With HSE06 hybrid DFT, we obtain for Fe3MnNi in R3m a magnetic moment of 2.56 μB/atom.

With r2SCANh, we obtain for trirutile NiO6Ta2 (remark: in its own antiferromagnetic order) a magnetic moment of 0.00 μB/atom.

With r2SCAN meta-GGA, we obtain for alpha-CeIr2Si2 a magnetic moment of 0.00 μB/atom.

With r2SCAN meta-GGA, we obtain for Ni2Si2Tb in P4/nmm (remark: 4f moments left out) a magnetic moment of 0.00 μB/atom.

With r2SCAN meta-GGA, we obtain for Nb3VMn2 in P4/mmm a magnetic moment of 0.00 μB/atom.

Calculations on CoFeRh8 in Cmmm with DFT (PBEsol) yield a magnetic moment of 0.43 μB/atom.

Calculations on L10 MnRh in P4/mmm with HSE06 hybrid DFT yield a magnetic moment of 2.51 μB/atom.

Calculations on Sc12Co6Al in Im-3 with r2SCAN meta-GGA yield a magnetic moment of 0.05 μB/atom.

With DFT (PBEsol), we obtain for CaCoPtSi2 in I-4m2 a magnetic moment of 0.05 μB/atom.

With r2SCAN meta-GGA, we obtain for B35 CoSn a magnetic moment of 0.00 μB/atom.

Calculations on Co2Ta2Ti3 in C2/m with r2SCAN meta-GGA yield a magnetic moment of 0.08 μB/atom.

Calculations on MnRu4Pb3 in I4/mmm (-0.8% biaxial strain in the (001) plane) with r2SCAN meta-GGA yield a magnetic moment of 0.00 μB/atom.

Calculations on K2O3Sn2 in Pmna with r2SCAN+rVV10 yield a magnetic moment of 0.00 μB/atom.

With r2SCAN meta-GGA, we obtain for MnTi2V2 in I4/mmm a magnetic moment of 0.00 μB/atom.

Calculations on C16H20Gd2O20S2 in P-1 with r2SCAN+rVV10 yield a magnetic moment of 0.12 μB/atom.

With r2SCAN meta-GGA, we obtain for VPd15In4 in P4/mmm a magnetic moment of 0.00 μB/atom.

With DFT-LDA, we obtain for CaCdO4V in Cm a magnetic moment of 0.14 μB/atom.

Calculations on MnS3Se3Sn2 in Cm with HSE06 hybrid DFT yield a magnetic moment of 0.33 μB/atom.

With r2SCAN meta-GGA, we obtain for CaN2Ni in Pccm a magnetic moment of 0.00 μB/atom.

With r2SCAN+rVV10, we obtain for AsGeLa4N in Cmcm a magnetic moment of 0.16 μB/atom.

Calculations on Sc6Si in C2/m with r2SCAN meta-GGA yield a magnetic moment of 0.00 μB/atom.

With r2SCAN meta-GGA, we obtain for Ru2Si2Sm in Pnma (remark: 4f moments left out) a magnetic moment of 0.00 μB/atom.

With r2SCAN+rVV10, we obtain for Sn4TiZr in F222 a magnetic moment of 0.00 μB/atom.

Calculations on CoMnSe3Tl in P21/m with r2SCAN meta-GGA yield a magnetic moment of 0.00 μB/atom.

Calculations on GaO12Pu3Rb2 in C2/m with r2SCAN meta-GGA yield a magnetic moment of 0.17 μB/atom.

With r2SCAN+rVV10, we obtain for AuCeSe2SrTe in C2/m a magnetic moment of 0.00 μB/atom.

With revPBE0, we obtain for MnO6PdPt in P-31m (remark: not the ground state) a magnetic moment of 0.33 μB/atom.

With r2SCAN meta-GGA, we obtain for Al2BaO6Te in P4mm a magnetic moment of 0.00 μB/atom.

With r2SCAN meta-GGA, we obtain for Al7N8Sc in Cm a magnetic moment of 0.00 μB/atom.

Calculations on Nb3Au in Pm-3n with DFT-LDA yield a magnetic moment of 0.00 μB/atom.

With r2SCAN+rVV10, we obtain for MnO3Sr2 in Immm (+1% uniaxial strain along [010]) a magnetic moment of 0.59 μB/atom.

With r2SCAN meta-GGA, we obtain for CSY2 in R-3m a magnetic moment of 0.00 μB/atom.